Cs3F9Fe2Ni [C2, monoclinic] was studied in PBE+U, where its unit cell volume equals 533.4 Å³, its number of atoms in the cell equals 30 and its volume per atom equals 17.78 Å³.

H4Mg2MoO10W [P1, triclinic] was studied in DFT-PBEsol, where its cell volume equals 211.6 Å³, its number of formula units Z equals 1 and its volume per atom equals 11.76 Å³.

Within PET-MAD-S 1.6 (machine-learned potential), CSc2ZnZr [P4/mmm, tetragonal] is found to have a unit-cell volume of 89.25 Å³, a number of formula units Z of 1 and a volume per atom of 17.85 Å³.

Within rev-vdW-DF2, AgPt3 [P4/mmm, tetragonal] is found to have a volume of the conventional unit cell of 63.12 Å³ and a number of atoms in the cell of 4.